Compound	Space group	Theory	Reflectance difference between polarizations at 1064 nm [points]
BiSb	R3m	r²SCAN+D4	12